r²SCAN gives GaPt2Hf2Sb (space group I-42d, no. 122) (remark: signs depend on the cell's orientation) a piezoelectric strain coefficient d14 of -3.0 pC/N and a piezoelectric strain coefficient d36 of -2.6 pC/N. r2SCAN+U and HSE06 predicts that Mn2GaCrO6 (space group P1) (remark: signs depend on the cell's orientation) has a piezoelectric strain coefficient d21 of 2.1 pC/N, a piezoelectric strain coefficient d22 of -1.9 pC/N, a piezoelectric strain coefficient d23 of 1.5 pC/N, a piezoelectric strain coefficient d24 of -9.3 pC/N, a piezoelectric strain coefficient d25 of 0.0 pC/N and a piezoelectric strain coefficient d26 of -7.7 pC/N. r²SCAN gives Mo4SrBa3O16 (space group P1, no. 1) (remark: signs depend on the cell's orientation) a piezoelectric strain coefficient d21 of 0.9 pC/N, a piezoelectric strain coefficient d22 of -0.8 pC/N, a piezoelectric strain coefficient d23 of -0.2 pC/N, a piezoelectric strain coefficient d24 of 1.4 pC/N, a piezoelectric strain coefficient d25 of -0.7 pC/N and a piezoelectric strain coefficient d26 of 0.9 pC/N. r²SCAN gives Zr3Y4O12 (space group P1, no. 1) (remark: signs depend on the cell's orientation) a piezoelectric strain coefficient d31 of 1.5 pC/N, a piezoelectric strain coefficient d32 of -4.2 pC/N, a piezoelectric strain coefficient d33 of 0.7 pC/N, a piezoelectric strain coefficient d34 of 2.2 pC/N, a piezoelectric strain coefficient d35 of 2.1 pC/N and a piezoelectric strain coefficient d36 of 2.4 pC/N. r²SCAN gives GaScZn3O6 (space group R3m, no. 160) (remark: signs depend on the cell's orientation) a piezoelectric strain coefficient d15 of -2.6 pC/N, a piezoelectric strain coefficient d22 of 0.8 pC/N, a piezoelectric strain coefficient d31 of -0.9 pC/N and a piezoelectric strain coefficient d33 of 2.1 pC/N. r²SCAN gives Zr3O3N2 (space group Cm, no. 8) (remark: signs depend on the cell's orientation) a piezoelectric strain coefficient d31 of -0.3 pC/N, a piezoelectric strain coefficient d32 of 0.1 pC/N, a piezoelectric strain coefficient d33 of 0.9 pC/N and a piezoelectric strain coefficient d35 of -0.1 pC/N. r2SCAN+rVV10 and r2SCAN predicts that HgZn2Te3 (space group Cc) (remark: signs depend on the cell's orientation) has a piezoelectric strain coefficient d31 of -0.5 pC/N, a piezoelectric strain coefficient d32 of 0.4 pC/N, a piezoelectric strain coefficient d33 of 0.5 pC/N and a piezoelectric strain coefficient d35 of 0.2 pC/N. r²SCAN gives BaHfGe2O7 (space group C2) (remark: signs depend on the cell's orientation) a piezoelectric strain coefficient d34 of 0.2 pC/N and a piezoelectric strain coefficient d36 of -7.6 pC/N. r²SCAN predicts that BiYO2S (space group P3m1, no. 156) (remark: signs depend on the cell's orientation) has a piezoelectric strain coefficient d15 of -15.2 pC/N, a piezoelectric strain coefficient d22 of 3.4 pC/N, a piezoelectric strain coefficient d31 of -4.5 pC/N and a piezoelectric strain coefficient d33 of 3.7 pC/N. r²SCAN predicts that In3GaN4 (space group Cm) (remark: signs depend on the cell's orientation) has a piezoelectric strain coefficient d11 of 2.3 pC/N, a piezoelectric strain coefficient d12 of -3.6 pC/N, a piezoelectric strain coefficient d13 of 1.0 pC/N, a piezoelectric strain coefficient d15 of 8.0 pC/N, a piezoelectric strain coefficient d24 of 0.2 pC/N and a piezoelectric strain coefficient d26 of -7.7 pC/N.